DFT results

With r2SCAN+rVV10, we obtain for the (111) facet of CsNbN₂ (space group #227) a surface energy of 1.31 J/m2. Calculations on the (11-20) surface of Cs4PrDy2BiSeS7 (space group R3m) with r²SCAN yield a surface energy of 0.52 J/m2. Calculations on the (010) facet of Ga₃NP₂ (space group #44) (slab thickness = 10.9 Å) with mBEEF (remark: doubtful: it includes the strain energy of another functional's geometry) yield a surface energy of 0.78 J/m2. Calculations on the (310) facet of MnFe₈ (space group #139) with r²SCAN yield a surface energy of 2.42 J/m2. With r²SCAN, we obtain for the (110) facet of K₂ZnSnSe₄ (space group #121) a surface energy of 0.22 J/m2. Calculations on the (010) facet of Ca₃Ge₂P₄ (space group #14) (top layer Ca₂P, then P) with r²SCAN yield a surface energy of 0.93 J/m2. With r²SCAN, we obtain for the (11-1) facet of LiGaGe₂Te₆ (space group #9) a surface energy of 0.15 J/m2. With r2SCAN+rVV10, we obtain for the (20-21) facet of GdMgIn (space group #189) a surface energy of 1.22 J/m2. With r²SCAN, we obtain for the (02-27) facet of Ba₃Y₄O₉ (space group #155) a surface energy of 0.94 J/m2. Calculations on the (11-20) facet of Ga₃AlN₂P₂ (space group #160) (slab thickness = 8.8 Å) with GGA-PBEsol yield a surface energy of 0.56 J/m2. With LDA, we obtain for the (001) facet of Zr₃As₂ (space group #62) (slab thickness = 10.1 Å) (remark: doubtful: it includes the strain energy of another functional's geometry) a surface energy of 2.10 J/m2. With HSE06, we obtain for the (11-20) surface of In2Al3P4Sb (space group R3m) (8.2 Å film) a surface energy of 0.67 J/m2. Calculations on the (11-20) facet of Mg₂HgZnS₄ (space group #156) (slab thickness = 9.9 Å) with r2SCAN+SOC (remark: doubtful: it includes the strain energy of another functional's geometry) yield a surface energy of 0.47 J/m2. With r²SCAN, we obtain for the (010) facet of Ti₁₁Co₄Ga₉ (space group #65) a surface energy of 1.86 J/m2. Calculations on the (100) facet of Ga₂SbAs (space group #31) with r2SCAN+rVV10 yield a surface energy of 0.62 J/m2. With r²SCAN, we obtain for the (011) facet of orthorhombic-I ZrO₂ (space group #61) a surface energy of 1.57 J/m2. In the lab, ZrO2 (monoclinic, P21/c) shows a mean surface energy of 3.4 J/m² (surface enthalpy, anhydrous surface, averaged over facets, calorimetry on nanoparticles).